Calculated properties

1. InGa2N3 (C222): DFT (PBEsol) volume of the unit cell (24 atoms) 303.3 Å³, volume per atom 12.64 Å³
2. SrAuGa6 (P4/mmm): DFT (r2SCAN) volume of the unit cell (Z = 1) 161.3 Å³
3. CuBe4Al (F-43m): DFT (r2SCAN) volume of the unit cell (Z = 4) 227.5 Å³, volume per atom 9.480 Å³
4. CoNiSi2Sb2 (R3m): MACE-MPA-0 (machine-learned potential) volume of the conventional unit cell (hexagonal axes) 304.7 Å³, number of atoms in the cell 18, volume per atom 16.93 Å³